DFT results

ZnAl2Si2 (P-3m1)
functional: DFT-r2SCAN
cell volume (5 atoms): 89.40 Å³

Ca4SbBr5 (I4_1/amd)
functional: r2SCAN+rVV10
unit cell volume (Z = 4): 1293 Å³

CsPbYO3 (P21/m)
functional: r2SCAN+rVV10
conventional cell volume: 236.2 Å³
number of atoms in the cell: 12

Mn2As (P4/nmm)
functional: DFT-PBEsol
cell volume: 78.29 Å³
number of formula units Z: 2

ScAlO3 perovskite (Pnma)
functional: DFT-PBE
volume of the unit cell: 190.6 Å³
number of atoms in the cell: 20

TiGeTe (P4/nmm)
functional: MACE-MPA-0 (machine-learned potential)
volume of the conventional unit cell: 116.4 Å³
number of formula units Z: 2

Ti2TcAl (Fm-3m)
functional: DFT-r2SCAN
unit-cell volume: 245.4 Å³
number of atoms in the cell: 16
volume per atom: 15.34 Å³

NaSi2N3 (Cmc2_1)
functional: HSE06+D3
unit cell volume: 246.5 Å³
number of formula units Z: 4

PbI2 (P63/mmc)
functional: HSE06+D3
unit cell volume: 238.9 Å³
number of atoms in the cell: 6
volume per atom: 39.82 Å³

InNbO4 (P2_12_12)
functional: PET-OMAD-S (machine-learned potential)
unit-cell volume (12 atoms): 145.5 Å³

W2Nb2VCr3C6 (Pm)
functional: DFT-HSE06
volume of the unit cell (14 atoms): 143.1 Å³

Ti3WRu4 (R-3m)
functional: SevenNet-0 (machine-learned potential)
unit-cell volume (hexagonal axes): 355.1 Å³
number of atoms in the cell: 24

NbP (I4_1md)
functional: RPBE
volume of the conventional unit cell (8 atoms): 130.7 Å³

CsLiAg2Br4 (I222)
functional: r2SCAN+rVV10
unit-cell volume: 488.8 Å³
number of formula units Z: 2

In2HfI4Br2 (C2/m)
functional: r2SCAN+rVV10
unit-cell volume (Z = 2): 653.8 Å³

Cs3Mn2Fe4As6 (Immm)
functional: DFT-PBE
cell volume: 732.9 Å³
number of atoms in the cell: 30
volume per atom: 24.43 Å³

ScCu2InO4 (P-3m1)
functional: DFT-r2SCAN
unit-cell volume: 105.4 Å³
number of formula units Z: 1

ZnGeP2 (P-42c)
functional: DFT-r2SCAN
volume of the conventional unit cell: 318.7 Å³
number of atoms in the cell: 16

Gd2(CO3)3 (I2_13)
functional: DFT-r2SCAN
unit-cell volume (Z = 4): 785.1 Å³

Ti2VMo2 (R-3m)
functional: DFT-PBEsol
unit cell volume (hexagonal axes): 224.6 Å³
number of formula units Z: 3
volume per atom: 14.97 Å³

hexagonal-diamond Ge (P6_3/mmc)
functional: PET-OMAD-S (machine-learned potential)
cell volume (4 atoms): 91.07 Å³
volume per atom: 22.77 Å³

TiTaC (Imma)
functional: DFT-PBEsol
cell volume V (Z = 8): 316.8 Å³

BSeBr (Pnma)
functional: r2SCAN+D4
unit-cell volume (12 atoms): 306.5 Å³
volume per atom: 25.54 Å³

Bi2O2(SO3) (P1)
functional: DFT-HSE06
cell volume V (Z = 1): 118.7 Å³

MgZn3Se3Te (Pmm2)
functional: DFT-PBEsol
unit-cell volume: 197.2 Å³
number of formula units Z: 1

WTa3O8 (Cmmm)
functional: DFT-PBE
cell volume: 284.3 Å³
number of formula units Z: 2

Si4GeC3 (P-43m)
functional: DFT-r2SCAN
cell volume (8 atoms): 101.2 Å³
volume per atom: 12.65 Å³

TiSi2O6 (C2)
functional: DFT-HSE06
unit-cell volume: 267.8 Å³
number of atoms in the cell: 18

YGaAlN3 (P2_1)
functional: MACE-MPA-0+D3(BJ) (machine-learned potential)
unit cell volume: 152.8 Å³
number of formula units Z: 2

LiCu3S8 (C2/m)
functional: DFT-r2SCAN
unit cell volume (24 atoms): 398.6 Å³

Ge3Si (P-4m2)
functional: DFT-PBEsol
cell volume V: 88.71 Å³
number of formula units Z: 1

HfS2 (P2_1/c)
functional: DFT-PBE
cell volume V (Z = 4): 246.0 Å³